{"compound": "SbSeBr", "space_group": "P63mc", "method": "rev-vdW-DF2", "unit cell volume (Z = 2) [Å³]": 179.3, "volume per atom [Å³]": 29.89}
{"compound": "TaTiNb2Cu4", "space_group": "P4mm", "method": "vdW-DF2", "unit cell volume (Z = 1) [Å³]": 128.6, "volume per atom [Å³]": 16.08}
{"compound": "CuSe2", "space_group": "Pa-3", "method": "r2SCAN", "unit cell volume [Å³]": 230.6, "number of formula units Z": 4}
{"compound": "Cu2ZrP2", "space_group": "P-3m1", "method": "PET-OMat-S (machine-learned potential)", "unit cell volume (5 atoms) [Å³]": 77.92}